PBEsol gives InNiGaF6 (space group No. 149) a cell volume of 139.4 Å³ and a number of atoms in the cell of 9. LDA predicts that brownmillerite Sr2Co2O5 (space group No. 46) has a cell volume of 433.4 Å³ and a number of formula units Z of 4. HSE06 predicts that Hf2TiCoV4Ge4 (space group Amm2) has a cell volume (24 atoms) of 369.7 Å³ and a volume per atom of 15.40 Å³. EAM (force field) gives D023 ZrAl3 (space group No. 139) a cell volume of 295.6 Å³, a number of formula units Z of 4 and a volume per atom of 18.47 Å³. r2SCAN gives CaY2Zn2 (space group P4/mbm) a cell volume (Z = 2) of 260.8 Å³ and a volume per atom of 26.08 Å³. HSE06 gives KF3 (space group No. 166) a cell volume (hexagonal axes) of 186.1 Å³, a number of atoms in the cell of 12 and a volume per atom of 15.51 Å³. HSE06 gives Ga2AlN2P (space group P3m1) a cell volume of 82.68 Å³ and a number of atoms in the cell of 6. r2SCAN predicts that TiVFeSb (space group No. 216) has a cell volume (16 atoms) of 245.4 Å³. PET-OMat-S (machine-learned potential) gives Si7C (space group P-43m) a cell volume (Z = 1) of 140.1 Å³ and a volume per atom of 17.52 Å³. HSE06 gives Cs4BiZnInTe3 (space group No. 28) a cell volume (20 atoms) of 927.0 Å³. r2SCAN predicts that CrNi5 (space group No. 189) (remark: doubtful) has a cell volume of 65.37 Å³ and a number of formula units Z of 1. PBE predicts that SrNaIn2 (space group No. 225) has a cell volume (16 atoms) of 489.7 Å³. revPBE gives In2O (space group No. 224) a cell volume of 138.5 Å³, a number of formula units Z of 2 and a volume per atom of 23.08 Å³. r²SCAN+rVV10 gives C30H28S2 (space group No. 2) a cell volume (60 atoms) of 570.0 Å³. optB86b-vdW gives RhPt2 (space group No. 71) a cell volume of 89.09 Å³ and a number of formula units Z of 2. PBEsol predicts that ordered Mg0.125Zn0.875Te (space group No. 121) has a cell volume (32 atoms) of 914.9 Å³.